DFT results

| formula | space group | theory | result |
|---|---|---|---|
| RuZn$_{6}$ | Fm-3m, no. 225 | AM05 | volume of the conventional unit cell 412.4 Å³; number of formula units Z 4 |
| FeMnNi$_{5}$Pt | Amm2, no. 38 | r²SCAN+rVV10 | volume of the conventional unit cell 185.8 Å³; number of atoms in the cell 16; volume per atom 11.62 Å³ |
| Al$_{5}$Zn | Amm2, no. 38 | DFT-r2SCAN | volume of the conventional unit cell 190.0 Å³; number of atoms in the cell 12; volume per atom 15.83 Å³ |
| AgO$_{4}$Ru | I4$_{1}$/a, no. 88 | DFT-PBEsol | volume of the conventional unit cell 299.9 Å³; number of atoms in the cell 24 |
| CuGd$_{2}$O$_{4}$ | I4/mmm, no. 139 | SevenNet-l3i5 (machine-learned potential) | volume of the conventional unit cell (Z = 2) 182.9 Å³; volume per atom 13.06 Å³ |
| Ba$_{8}$Mn$_{4}$O$_{13}$ | C2, no. 5 | r²SCAN+U | volume of the conventional unit cell (50 atoms) 867.0 Å³ |
| HfHgLi$_{4}$ | C2/m, no. 12 | AM05 | volume of the conventional unit cell (Z = 2) 213.9 Å³ |
| C$_{3}$In$_{5}$N | P6$_{3}$mc, no. 186 | DFT-PBEsol | volume of the conventional unit cell 297.3 Å³; number of atoms in the cell 18 |
| F$_{3}$Ga | Im-3, no. 204 | DFT-r2SCAN | volume of the conventional unit cell (32 atoms) 388.5 Å³; volume per atom 12.14 Å³ |
| Li$_{2}$O$_{7}$S$_{2}$ | Pnma, no. 62 | DFT-r2SCAN | volume of the conventional unit cell (44 atoms) 525.8 Å³; volume per atom 11.95 Å³ |
| Ga4CO4 | I-4 | DFT (LDA) | volume of the conventional unit cell 227.2 Å³; number of atoms in the cell 18 |
| A15 AuNb$_{3}$ | - | MS-PBEl | volume of the conventional unit cell (8 atoms) 140.3 Å³ |
| MnCo3 | P4/mmm | MACE-MPA-0 (machine-learned potential) | volume of the conventional unit cell (4 atoms) 46.03 Å³ |
| Ba2Zn3Al | Cm | DFT-PBEsol | volume of the conventional unit cell 305.9 Å³; number of formula units Z 2; volume per atom 25.49 Å³ |
| Au2ZnGeS4 | I-42m | SevenNet-l3i5+D3(BJ) (machine-learned potential) | volume of the conventional unit cell (Z = 2) 342.7 Å³ |
| HfO$_{3}$Sr | P4mm, no. 99 | DFT-PBEsol | volume of the conventional unit cell 68.78 Å³; number of formula units Z 1 |